SevenNet-l3i5 (machine-learned potential) run on Ga6P2AsSb3 (space group P3m1) finished: unit cell volume = 305.7 Å³, number of atoms in the cell = 12
r2SCAN meta-GGA run on tetragonal SrRu2Zn2C (space group No. 123) finished: unit cell volume (6 atoms) = 95.94 Å³, volume per atom = 15.99 Å³
MACE-MPA-0 (machine-learned potential) run on hexagonal Ti3Pb (space group No. 194) finished: unit cell volume (8 atoms) = 148.9 Å³
DFT (PBEsol) run on antifluorite Li2Se (space group No. 225) finished: unit cell volume (Z = 4) = 210.1 Å³
r2SCAN+rVV10 run on triclinic TlAuI6 (space group No. 2) finished: unit cell volume (8 atoms) = 318.8 Å³, volume per atom = 39.85 Å³
DFT (PBEsol) run on face-centered cubic Rh finished: unit cell volume (4 atoms) = 53.97 Å³, volume per atom = 13.49 Å³
DFT-LDA run on tetragonal CdHgSe2 (space group No. 115) finished: unit cell volume = 111.2 Å³, number of formula units Z = 1, volume per atom = 27.79 Å³
r2SCAN meta-GGA run on orthorhombic CaCuAl4 (space group No. 63) finished: unit cell volume = 428.9 Å³, number of formula units Z = 4, volume per atom = 17.87 Å³
r2SCAN meta-GGA run on orthorhombic Ba2AuO3 (space group No. 71) finished: unit cell volume = 221.4 Å³, number of formula units Z = 2, volume per atom = 18.45 Å³
r2SCAN+rVV10 run on monoclinic BaAs3 (space group No. 12) finished: unit cell volume = 439.0 Å³, number of formula units Z = 4
r2SCAN+rVV10 run on Li2Ce4N4Se3 (space group R-3m) finished: unit cell volume (hexagonal axes) = 703.6 Å³, number of atoms in the cell = 39
r2SCAN meta-GGA run on monoclinic Pd2PtSn4 (space group No. 12) finished: unit cell volume = 298.8 Å³, number of formula units Z = 2
r2SCAN meta-GGA run on monoclinic Ca2Al2(B2O5)(BO3)2 (space group No. 15) finished: unit cell volume (Z = 4) = 714.4 Å³
r2SCAN meta-GGA run on orthorhombic KClO2 (space group No. 63) finished: unit cell volume = 285.6 Å³, number of formula units Z = 4
HISS run on rhombohedral Pd3In2Sn3 (space group No. 166) finished: unit cell volume (hexagonal axes) = 488.6 Å³, number of formula units Z = 3
HSEsol run on rhombohedral CsRb2Ag3P2 (space group No. 166) finished: unit cell volume (hexagonal axes, 24 atoms) = 686.4 Å³, volume per atom = 28.60 Å³